Calculated properties

With perturbation theory (r2SCAN), we obtain for Au2InGaTe4 in I-4 an electronic permittivity, as AMSET was given it of 8.4.

Calculations on In2S3 in R-3c with perturbation theory (r2SCAN) yield an electronic permittivity, as AMSET was given it of 7.8.

With perturbation theory (r2SCAN), we obtain for W5MoTe12 in P-62m, no. 189 (temperature: 900, bands: hse06, carriers: electrons, doping: 19) an electronic permittivity, as AMSET was given it of 14.6.

With perturbation theory (r2SCAN), we obtain for Cu2InAlSe2S2 in P1, no. 1 an electronic permittivity, as AMSET was given it of 7.7.

With perturbation theory (r2SCAN), we obtain for Ag2InAlSe2S2 in C2, no. 5 an electronic permittivity, as AMSET was given it of 6.4.

With perturbation theory (r2SCAN), we obtain for Sr3B2N4 in Pm-3m, no. 221 an electronic permittivity, as AMSET was given it of 3.9.

Calculations on ReTe2 in P-1, no. 2 with perturbation theory (r2SCAN) yield an electronic permittivity, as AMSET was given it of 14.0.

Calculations on Cu2ZnIn2S5 in Cm, no. 8 with perturbation theory (r2SCAN) yield an electronic permittivity, as AMSET was given it of 8.1.